Calculated properties

Formula & Symmetry & Theory & Result \\
\hline
Na2InPuBr6 & R3 & r2SCAN+rVV10 & conventional cell volume (hexagonal axes, Z = 3) 985.2 Å³; volume per atom 32.84 Å³ \\
Ba3SrCu2Se4 & I-42m & r2SCAN meta-GGA & conventional cell volume 4968 Å³; number of formula units Z 16 \\
Fe2TiGa & Fm-3m & r2SCAN meta-GGA & conventional cell volume 193.9 Å³; number of atoms in the cell 16; volume per atom 12.12 Å³ \\
Au3Cu & Imm2 & r2SCAN meta-GGA & conventional cell volume (8 atoms) 129.7 Å³ \\
CsLaO2 & P6_3/mmc & HSE06 hybrid DFT & conventional cell volume (Z = 2) 168.6 Å³ \\
Pr2CuGa3 & P6/mmm & r2SCAN meta-GGA & conventional cell volume 268.0 Å³; number of atoms in the cell 12; volume per atom 22.33 Å³ \\
Mg2B3 & C2/m & r2SCAN meta-GGA & conventional cell volume 134.2 Å³; number of atoms in the cell 10; volume per atom 13.42 Å³ \\
Mg2Ti(CN2)N2 & P2/c & r2SCAN+rVV10 & conventional cell volume 800.0 Å³; number of atoms in the cell 80; volume per atom 10.00 Å³ \\
Rb2CaInOF5 & I4mm & r2SCAN meta-GGA & conventional cell volume 335.6 Å³; number of formula units Z 2 \\
MoCu4 & R-3m & EAM (force field) & conventional cell volume (hexagonal axes) 199.8 Å³; number of atoms in the cell 15 \\
Rb5GdO4 & Pmmn & r2SCAN+rVV10 & conventional cell volume 496.6 Å³; number of atoms in the cell 20 \\
Pd2Cu7Al3 & Imm2 & DFT (PBEsol) & conventional cell volume 300.6 Å³; number of formula units Z 2; volume per atom 12.53 Å³ \\
Ba2FeCoZn2As4 & P-4m2 & r2SCAN meta-GGA & conventional cell volume (Z = 1) 219.6 Å³ \\
TiHf2NbSi4 & Pmmm & DFT (PBEsol) & conventional cell volume 127.1 Å³; number of formula units Z 1 \\
AuP & Cmcm & r2SCAN meta-GGA & conventional cell volume (Z = 16) 730.2 Å³ \\
CaAu4Zn2Al & R-3m & r2SCAN meta-GGA & conventional cell volume (hexagonal axes, 24 atoms) 442.6 Å³; volume per atom 18.44 Å³ \\
Y8MgS4 & I4/m & r2SCAN+rVV10 & conventional cell volume 666.4 Å³; number of atoms in the cell 26 \\
Pb3CdSeTe3 & Pmmm & DFT (PBE) & conventional cell volume (8 atoms) 261.9 Å³ \\
Mn2Co3Ni3 & P-4m2 & DFT (PBE) & conventional cell volume (8 atoms) 88.68 Å³ \\
fluorite-type platinum dialuminide & Fm-3m & DFT (PBE) & conventional cell volume 210.9 Å³; number of formula units Z 4; volume per atom 17.58 Å³ \\
Ta2W5 & R-3m & EAM (force field) & conventional cell volume (hexagonal axes) 343.8 Å³; number of atoms in the cell 21; volume per atom 16.37 Å³ \\
Sc2Cu2Ga & P4/mbm & DFT (PBEsol) & conventional cell volume (Z = 2) 164.6 Å³ \\
SnSiSe3 & R-3 & MACE-MPA-0 (machine-learned potential) & conventional cell volume (hexagonal axes, Z = 6) 748.1 Å³ \\
Ca2Pb5Si & P4/mmm & DFT (PBEsol) & conventional cell volume 215.4 Å³; number of atoms in the cell 8 \\